calcium stannate (001) [Pnma] grown on barium magnesium tungstate (110) [Fm-3m], lattice match 2 by r2SCAN+rVV10 with HSE06 band edges -> valence band step from Ba2MgWO6 to CaSnO3 -0.847 eV, conduction band step from Ba2MgWO6 to CaSnO3 -0.928 eV
Cd1 Hg2 Mg1 Te4 (I-42m), Hg vacancy, at the defect's most favorable μ limit by r2SCAN+rVV10 with HSE06 band edges -> energy of defect formation with the Fermi level at the gap centre 1.31 eV
Ru5 V7 (Cmmm), (0 1 0) slab, t_film = 18.9 Å by PBEsol -> surface energy γ 2.72 J/m^2
Ta3TiW4 (P4/mmm) by LDA -> mean density of states in a window of roughly ±0.2 eV centred on EF 0.907 states/eV per atom